Computed values

Crystal, Space group, Method, Remark, Result
tetragonal Sr2IrO4 (distrontium iridium tetroxide), I4/mmm, r2SCAN meta-GGA, "has imaginary modes; may be too low, without LO-TO splitting", highest phonon frequency 840 cm-1
Mg2Pd3O8, C2/m, r2SCAN meta-GGA, -, highest phonon frequency 710 cm-1; highest longitudinal phonon frequency at gamma 710 cm-1; mean phonon frequency 405 cm-1; Debye temperature of the mean phonon frequency 776 K; widest phonon gap 0 cm-1; zero point energy 75.2 meV/atom
CdInBr3, Pnma, r2SCAN+rVV10, -, highest phonon frequency 173 cm-1; highest longitudinal phonon frequency at gamma 173 cm-1; mean phonon frequency 85 cm-1; Debye temperature of the mean phonon frequency 162 K; widest phonon gap 0 cm-1; zero point energy 15.7 meV/atom
hexagonal CaGa2P2, P63/mmc, r2SCAN meta-GGA, -, highest phonon frequency 361 cm-1; highest longitudinal phonon frequency at gamma 361 cm-1; mean phonon frequency 211 cm-1; Debye temperature of the mean phonon frequency 405 K; widest phonon gap 0 cm-1; zero point energy 39.2 meV/atom
monoclinic HfSnSe4, C2/m, r2SCAN+rVV10, "may be too low, without LO-TO splitting", highest phonon frequency 242 cm-1
orthorhombic Rb2MgH4, Pnma, r2SCAN meta-GGA, -, highest phonon frequency 1385 cm-1; highest longitudinal phonon frequency at gamma 1380 cm-1; mean phonon frequency 474 cm-1; Debye temperature of the mean phonon frequency 910 K; widest phonon gap 438 cm-1; zero point energy 88.2 meV/atom
tetragonal NiCoGaO4, P4122, r2SCAN+U, -, highest phonon frequency 726 cm-1; mean phonon frequency 407 cm-1; Debye temperature of the mean phonon frequency 781 K; widest phonon gap 0 cm-1; zero point energy 75.7 meV/atom; isochoric specific heat at 298 K 0.500 J/(g K)
monoclinic CoP2O6 (cobalt metaphosphate), C2/c, r2SCAN+U, "may be too low, without LO-TO splitting", highest phonon frequency 1354 cm-1